Simulation summary

## La3Ag2Sn (Cmmm)
r²SCAN results
states at the Fermi level per eV per atom of its element (La 5d): 1.17
states at the Fermi level per eV per atom of its element (La 4f): 0.10
states at the Fermi level per eV per atom of its element (Ag 4d): 0.071
states at the Fermi level per eV per atom of its element (Sn 5s): 0.015
states at the Fermi level per eV per atom of its element (Sn 5p): 0.29

## HfGaGe (Cmcm)
r2SCAN+rVV10 results
density: 10.17 g/cm³
energy above competing phases: 21 meV/atom
cohesive energy: 5.11 eV/atom
states at Fermi level: 0.35 per eV per atom